Computed values

## BaPdIrSi2 (space group I-4m2)
PET-OMat-S (machine-learned potential) results
cell volume V (10 atoms): 213.4 Å³

## Ti2Si (space group R-3m)
LDA results
cell volume V (hexagonal axes): 147.3 Å³
number of formula units Z: 3

## Ca3VN3 (space group Cmcm)
PBEsol results
conventional cell volume: 433.8 Å³
number of atoms in the cell: 28

## wurtzite GeC (space group P6_3mc)
PBE results
unit cell volume: 48.84 Å³
number of atoms in the cell: 4
volume per atom: 12.21 Å³

## HfNb2Cu (space group P4/nmm)
r2SCAN results
cell volume V: 277.8 Å³
number of atoms in the cell: 16
volume per atom: 17.36 Å³

## V5W3 (space group Cmmm)
r2SCAN+SOC results
volume of the unit cell (16 atoms): 227.9 Å³

## Sn2SSe (space group R-3m)
PBEsol results
cell volume (hexagonal axes, 12 atoms): 298.1 Å³

## Bi2O3 (space group C2/c)
r2SCAN+rVV10 results
unit cell volume (40 atoms): 654.8 Å³
volume per atom: 16.37 Å³